Calculated properties

* monoclinic SrSi7N10 (Pc), nitrogen self-interstitial: r2SCAN with HSE06 band edges zero phonon line (hole capture at charge -1) 2.85 eV, relaxation energy (hole capture at charge -1) 1.44 eV, mean phonon energy (hole capture at charge -1) 77 meV, classical barrier to nonradiative capture (hole capture at charge -1) 0.35 eV, emission peak if radiative (hole capture at charge -1) 1.41 eV, emission width at 300 K (hole capture at charge -1) 0.82 eV
* Cd2SnGeP4 (I-4), Cd vacancy, site 2c at 0 0.5 0.25: r2SCAN with HSE06 band edges (remark: further charges may be stable) zero phonon line (electron capture at charge +1) 0.86 eV, relaxation energy (electron capture at charge +1) 0.23 eV, mean phonon energy (electron capture at charge +1) 24 meV, lower bound on the Huang Rhys factor (electron capture at charge +1) 9.5, classical barrier to nonradiative capture (electron capture at charge +1) 0.44 eV, emission peak if radiative (electron capture at charge +1) 0.63 eV
* hexagonal YScO3 (P63cm), antisite scandium on the yttrium sublattice, site 4b at 1/3 2/3 0.04: r2SCAN with HSE06 band edges zero phonon line (electron capture at charge +1) 4.22 eV, relaxation energy (electron capture at charge +1) 0.85 eV, mean phonon energy (electron capture at charge +1) 60 meV, lower bound on the Huang Rhys factor (electron capture at charge +1) 14.3, classical barrier to nonradiative capture (electron capture at charge +1) 3.34 eV, emission peak if radiative (electron capture at charge +1) 3.37 eV
* spinel ZnGa2O4 (Fd-3m), nitrogen atom occupying an oxygen lattice site: r2SCAN with HSE06 band edges zero phonon line (electron capture at charge 0) 2.31 eV, relaxation energy (electron capture at charge 0) 1.02 eV, mean phonon energy (electron capture at charge 0) 60 meV, lower bound on the Huang Rhys factor (electron capture at charge 0) 16.9, classical barrier to nonradiative capture (electron capture at charge 0) 0.41 eV, emission peak if radiative (electron capture at charge 0) 1.29 eV
* tetragonal Ba2HfTiO6 (P4mm), interstitial hydrogen: r2SCAN with HSE06 band edges (remark: further charges may be stable) zero phonon line (hole capture at charge 0) 3.46 eV, relaxation energy (hole capture at charge 0) 0.84 eV, mean phonon energy (hole capture at charge 0) 82 meV, lower bound on the Huang Rhys factor (hole capture at charge 0) 10.3, classical barrier to nonradiative capture (hole capture at charge 0) 2.02 eV, emission peak if radiative (hole capture at charge 0) 2.61 eV
* orthorhombic CuInHfS4 (Imma), niobium atom occupying a hafnium lattice site: r2SCAN with HSE06 band edges zero phonon line (hole capture at charge 0) 0.88 eV, relaxation energy (hole capture at charge 0) 0.20 eV, mean phonon energy (hole capture at charge 0) 32 meV, lower bound on the Huang Rhys factor (hole capture at charge 0) 6.2, classical barrier to nonradiative capture (hole capture at charge 0) 0.58 eV, emission peak if radiative (hole capture at charge 0) 0.68 eV
* SrSb2F12 (P-1), O on F's site, site 2i at 0.44 0.79 0.09: r2SCAN+rVV10 with HSE06 band edges zero phonon line (hole capture at charge -1) 4.17 eV, relaxation energy (hole capture at charge -1) 1.80 eV, mean phonon energy (hole capture at charge -1) 43 meV, lower bound on the Huang Rhys factor (hole capture at charge -1) 41.7, classical barrier to nonradiative capture (hole capture at charge -1) 0.78 eV, emission peak if radiative (hole capture at charge -1) 2.36 eV
* tetragonal Pb2ZrTiO6 (P4mm), vacant oxygen site, site 4d at 0.26 0.26 0.35: r2SCAN with HSE06 band edges (remark: further charges may be stable) zero phonon line (hole capture at charge +1) 2.92 eV, relaxation energy (hole capture at charge +1) 0.78 eV, mean phonon energy (hole capture at charge +1) 81 meV, classical barrier to nonradiative capture (hole capture at charge +1) 1.45 eV, emission peak if radiative (hole capture at charge +1) 2.14 eV, emission width at 300 K (hole capture at charge +1) 0.62 eV
* orthorhombic Cd2ZnS3 (Imm2), vacant sulfur site, site 2b at 0 0.5 0.72: r2SCAN with HSE06 band edges (remark: further charges may be stable) zero phonon line (electron capture at charge +1) 1.29 eV, relaxation energy (electron capture at charge +1) 0.89 eV, mean phonon energy (electron capture at charge +1) 16 meV, lower bound on the Huang Rhys factor (electron capture at charge +1) 56.5, classical barrier to nonradiative capture (electron capture at charge +1) 0.04 eV
* tetragonal ZrO2 (P42/nmc), interstitial iron: r2SCAN with HSE06 band edges (remark: further charges may be stable) zero phonon line (electron capture at charge +3) 3.10 eV, relaxation energy (electron capture at charge +3) 0.91 eV, mean phonon energy (electron capture at charge +3) 67 meV, lower bound on the Huang Rhys factor (electron capture at charge +3) 13.6, classical barrier to nonradiative capture (electron capture at charge +3) 1.31 eV, emission peak if radiative (electron capture at charge +3) 2.19 eV
* orthorhombic Si2(CN2)N2 (Aea2), antisite silicon on the nitrogen sublattice, site 8b at 0.03 0.09 0.06: r2SCAN with HSE06 band edges (remark: further charges may be stable) zero phonon line (electron capture at charge 0) 1.89 eV, relaxation energy (electron capture at charge 0) 0.59 eV, mean phonon energy (electron capture at charge 0) 114 meV, lower bound on the Huang Rhys factor (electron capture at charge 0) 5.2, classical barrier to nonradiative capture (electron capture at charge 0) 0.72 eV, emission peak if radiative (electron capture at charge 0) 1.30 eV
* rhombohedral CdZn4Se5 (R3m), vacant selenium site, site 3a at 0 0 0.64: r2SCAN with HSE06 band edges zero phonon line (electron capture at charge +2) 1.26 eV, relaxation energy (electron capture at charge +2) 1.29 eV, mean phonon energy (electron capture at charge +2) 8 meV, lower bound on the Huang Rhys factor (electron capture at charge +2) 159.0, classical barrier to nonradiative capture (electron capture at charge +2) 0.00 eV